DFT results

At the r2SCAN level, FeGaAs₂ in I4̄2d shows a unit cell volume (Z = 4) of 353.8 Å³ and a volume per atom of 22.11 Å³.

At the r2SCAN level, Hf₂TiO₃N₂ in Cmc2₁ shows a cell volume (32 atoms) of 417.9 Å³.

At the r2SCAN level, HfZrCu₆ in R3̄ shows a unit cell volume (hexagonal axes) of 339.8 Å³ and a number of formula units Z of 3.

According to PBE+D3(BJ), MoReS₂Se₂ in P6̄m2 has a unit cell volume (6 atoms) of 111.4 Å³.

At the SevenNet-l3i5 (machine-learned potential) level, NaLaSn₂O₆ in I4̄2m shows a volume of the unit cell (20 atoms) of 266.6 Å³.

According to PBEsol, Sc₃Ag₂RhGe₃ in Amm2 has a conventional cell volume of 311.0 Å³ and a number of formula units Z of 2.

At the PBEsol level, Y₃Se₂S₂ in C2/m shows a cell volume of 362.9 Å³, a number of atoms in the cell of 14 and a volume per atom of 25.92 Å³.

According to PET-MAD-S 1.6 (machine-learned potential), Cd₄SSeTe₂ in Cm has a unit-cell volume of 496.1 Å³ and a number of formula units Z of 2.

According to PET-MAD-S 1.6 (machine-learned potential), AgRbK₂OI₂ in I4mm has a unit cell volume (Z = 2) of 482.2 Å³ and a volume per atom of 34.44 Å³.

At the HSE06 level, Ni3V2O8 in Cmce shows a unit cell volume of 555.4 Å³ and a number of atoms in the cell of 52.

According to r²SCANh, ZnMn₂TiO₆ in R3 has a unit cell volume (hexagonal axes) of 306.4 Å³, a number of atoms in the cell of 30 and a volume per atom of 10.21 Å³.

At the r2SCAN level, Ta₂RhZn in P4/nmm shows a unit cell volume of 126.4 Å³, a number of formula units Z of 2 and a volume per atom of 15.80 Å³.

According to PBEsol, ordered W₀.₇₅Mo₀.₂₅S₃ in P4/mmm has a volume of the unit cell (16 atoms) of 398.7 Å³.

At the r²SCAN+rVV10 level, K₃Au₃Sb₂ in R3̄m shows a volume of the conventional unit cell (hexagonal axes, 24 atoms) of 706.6 Å³.

At the LDA level, rock salt YN in Fm3̄m shows a unit cell volume (Z = 4) of 112.0 Å³.

At the PBE level, SmNiGa in Pnma shows a cell volume of 225.4 Å³ and a number of atoms in the cell of 12.

At the PBEsol level, cubic perovskite KMgF₃ shows a unit cell volume (Z = 1) of 63.60 Å³.

At the PBEsol level, NaPF₄ in Cmcm shows a unit cell volume of 371.9 Å³ and a number of formula units Z of 4.

According to r2SCAN, SrPdCd₂ in Cmcm has a unit-cell volume (16 atoms) of 385.0 Å³.

At the MACE-MPA-0 (machine-learned potential) level, Y2NiCuC in P4/mmm shows a unit cell volume (Z = 1) of 88.76 Å³ and a volume per atom of 17.75 Å³.

According to r2SCAN, PtAu₂O₅ in C2/m has a conventional cell volume (32 atoms) of 489.6 Å³ and a volume per atom of 15.30 Å³.

According to PBE, TaMoN₂ in P3̄m1 has a volume of the unit cell of 41.88 Å³, a number of atoms in the cell of 4 and a volume per atom of 10.47 Å³.

At the r2SCAN level, CaAl₂O₄ in P2₁ shows a unit cell volume of 357.0 Å³, a number of formula units Z of 4 and a volume per atom of 12.75 Å³.

According to r²SCAN+rVV10, La₈Si₃Te₄S in R3̄m has a cell volume (hexagonal axes) of 1517 Å³ and a number of atoms in the cell of 48.

According to PBEsol, In₂PSb in C2/m has a unit-cell volume of 190.5 Å³ and a number of formula units Z of 2.

According to r2SCAN, RbBeAs in P6₃/mmc has a conventional cell volume (6 atoms) of 146.9 Å³.

According to PBEsol, Cs₂PtF₅ in P4/mmm has a unit-cell volume (Z = 1) of 174.0 Å³.

According to HSEsol, Hf₃Rh₆Zn₂Ga in Immm has a cell volume V (24 atoms) of 354.7 Å³ and a volume per atom of 14.78 Å³.

According to MS1, W3NbAl2N2 in P3m1 has a cell volume of 103.9 Å³ and a number of atoms in the cell of 8.

At the PBE level, KNaPb7 in P3m1 shows a conventional cell volume of 323.0 Å³ and a number of formula units Z of 1.

According to r2SCAN, Sr₄Bi₂O in I4/mmm has a unit cell volume of 443.0 Å³ and a number of atoms in the cell of 14.

At the HSE06 level, CoNi₂Cu₃Zn₃Al₃ in Cmm2 shows a cell volume of 297.3 Å³ and a number of atoms in the cell of 24.